DFT results

Crystal & Symmetry & Functional & Result \\
\hline
SrRbSb & P63/mmc & SCAN+rVV10 & cell volume (Z = 2) 219.0 Å³ \\
Bi2AlGa & I-42d & r²SCAN+rVV10 & cell volume 507.8 Å³; number of atoms in the cell 16; volume per atom 31.74 Å³ \\
TlHO & P-1 & rev-vdW-DF2 & unit-cell volume (6 atoms) 102.8 Å³ \\
NiPdSi2 & P21/m & r2SCAN meta-GGA & unit cell volume (8 atoms) 107.1 Å³ \\
Au6PtPd5 & Immm & r2SCAN meta-GGA & cell volume 388.3 Å³; number of formula units Z 2; volume per atom 16.18 Å³ \\
GaPtLi2 & F-43m & LAK & cell volume V (16 atoms) 224.6 Å³; volume per atom 14.04 Å³ \\
Pd2RbCs3H8 & P-4 & mBEEF & volume of the conventional unit cell 348.6 Å³; number of formula units Z 1; volume per atom 24.90 Å³ \\
Sc2Fe & P-1 & r2SCAN meta-GGA & unit cell volume (Z = 2) 119.0 Å³ \\
NaY4Se5 & R-3m & r²SCAN+rVV10 & volume of the conventional unit cell (hexagonal axes) 724.5 Å³; number of atoms in the cell 30; volume per atom 24.15 Å³ \\
CuAgNiCo & Pmm2 & GGA-PBEsol & conventional cell volume (Z = 1) 49.16 Å³; volume per atom 12.29 Å³ \\
potassium sulfide (K2S) & Fm-3m & HSEsol & cell volume V 393.8 Å³; number of formula units Z 4 \\
PuFeSrO6 & P-31c & r²SCAN+U & cell volume 264.2 Å³; number of atoms in the cell 18 \\
TiRu2Al3 & P4/mmm & OFR2 & unit-cell volume (Z = 1) 85.00 Å³ \\
MgK2H4 & I4/mmm & HSE06 hybrid DFT & unit cell volume (14 atoms) 218.9 Å³ \\
hexagonal La2O3 & P-3m1 & vdW-DF2 & volume of the unit cell (5 atoms) 88.06 Å³ \\
AlZn3Hf2 & Fmmm & r2SCAN meta-GGA & volume of the conventional unit cell 802.1 Å³; number of formula units Z 8 \\
Cd3HgTe4 & Pmm2 & GGA-PBEsol & unit cell volume 274.0 Å³; number of formula units Z 1 \\
half-Heusler FeTaSb & - & MACE-MPA-0+D3(BJ) (machine-learned potential) & unit cell volume (Z = 4) 201.3 Å³ \\
KB4F13 & P1 & r2SCAN meta-GGA & volume of the conventional unit cell (18 atoms) 239.4 Å³ \\
octahydridosilsesquioxane (Si2O3H2) & - & PET-MAD-S 1.6+D3(BJ) (machine-learned potential) & conventional cell volume (hexagonal axes) 1035 Å³; number of atoms in the cell 84 \\
SnBaP2S6 & Pc & r²SCAN+rVV10 & volume of the conventional unit cell (Z = 2) 494.4 Å³ \\
Ru16IrCo & C2/m & r2SCAN meta-GGA & conventional cell volume 484.7 Å³; number of formula units Z 2 \\
trigonal magnesium bismuthide & - & BLYP & unit-cell volume (5 atoms) 150.1 Å³; volume per atom 30.02 Å³ \\
Cd3Br2F4 & R-3m & r²SCAN+D4 & unit cell volume (hexagonal axes) 492.2 Å³; number of atoms in the cell 27 \\
C4H5BrClN3 & P-1 & r²SCAN+D3(BJ) & unit cell volume (Z = 2) 330.2 Å³ \\
AlGa2AgLa & I-4m2 & HSE06 hybrid DFT & unit cell volume 205.9 Å³; number of atoms in the cell 10 \\
W2STeSe2 & Cm & vdW-DF2 & unit cell volume 578.3 Å³; number of atoms in the cell 24 \\
Zn3AuPt2Y3 & P-62m & MACE-MPA-0 (machine-learned potential) & conventional cell volume 183.9 Å³; number of atoms in the cell 9 \\
TaIr3Al2 & P4/mmm & r2SCAN meta-GGA & unit cell volume 85.14 Å³; number of atoms in the cell 6 \\
GaLuO3 & C2/m & GGA-PBE & cell volume (Z = 4) 246.5 Å³; volume per atom 12.32 Å³ \\
CdTi2I4 & C2/m & SOGGA & conventional cell volume (Z = 2) 434.3 Å³ \\
Sn2KCl5 & I4/mcm & r²SCAN+rVV10 & unit-cell volume (32 atoms) 860.2 Å³ \\